PBE+U gives ZnVFeO4 (Cmcm) a volume of the unit cell (Z = 4) of 336.0 Å³.
PBEsol+D3 predicts that LiCa2AsO (P4/mmm) has a unit cell volume of 86.23 Å³, a number of formula units Z of 1 and a volume per atom of 17.25 Å³.
r2SCAN+rVV10 gives CuZn2AlSe4 (I-42m) a volume of the unit cell (16 atoms) of 350.2 Å³.
r2SCAN predicts that ordered AlAs0.4Sb0.6 (I-4m2) has a unit-cell volume (20 atoms) of 535.1 Å³.